Computed values

NaMnI$_4$ (sodium manganese iodide) (C2/m) by r²SCAN+U+rVV10 -> mean Bader basin volume V$_{Bader}$ of Na 9.6 Å^3, mean Bader basin volume V$_{Bader}$ of Mn 13.2 Å^3, mean Bader basin volume V$_{Bader}$ of I 46.5 Å^3
Hg$_2$GeO$_4$ (Fddd) by r2SCAN -> Pugh's ratio B/G 3.22, speed of sound (longitudinal) 3.36 km s⁻¹, transverse sound velocity 1.57 km s⁻¹, Debye velocity 1.77 km s⁻¹, θ$_D$ 215 K, glass limit of κ$_{lat}$ 0.60 W m⁻¹ K⁻¹